Calculated properties

1. GeO$_6$Si$_2$ (C222): PBE+D3(BJ) unit cell volume (18 atoms) 264.4 Å³
2. AsIn$_3$P$_2$ (I-4m2): GFN1-xTB (tight binding) unit cell volume (12 atoms) 324.6 Å³, volume per atom 27.05 Å³
3. CaCO$_3$ (calcium carbonate) (R32): PBE cell volume V (hexagonal axes, 15 atoms) 192.4 Å³
4. PdIn6 (P4/mmm): SevenNet-l3i5 (machine-learned potential) volume of the conventional unit cell 177.8 Å³, number of atoms in the cell 7
5. AuLa$_2$Pt (R-3m): AM05 unit cell volume (hexagonal axes) 330.0 Å³, number of formula units Z 3, volume per atom 27.50 Å³
6. Ni$_3$S$_2$ (nickel subsulfide) (R32): PET-MAD-S 1.6 (machine-learned potential) volume of the unit cell (hexagonal axes, 15 atoms) 197.1 Å³
7. Na$_2$ZrF$_6$ (sodium hexafluorozirconate) (P-31m): r2SCAN+D3(BJ) cell volume 122.5 Å³, number of formula units Z 1
8. C$_8$Sn$_2$Ti$_7$V$_2$ (P3m1): r2SCAN volume of the conventional unit cell (Z = 1) 220.4 Å³
9. Al$_2$Ga$_2$In$_3$P$_7$ (I-4m2): r2SCAN volume of the unit cell 632.2 Å³, number of atoms in the cell 28
10. Pb$_7$S$_2$Se$_2$Te$_3$ (P-1): PBEsol (remark: doubtful: it relaxed to a cell whose proportions differ from the given one's by over 8%) unit cell volume (Z = 1) 415.2 Å³, volume per atom 29.66 Å³
11. Hg$_2$Mg$_3$Se$_6$Zn (P3m1): PBEsol unit-cell volume (Z = 1) 316.8 Å³
12. EuRu2Si2 (I4/mmm): PBE volume of the unit cell (Z = 2) 175.2 Å³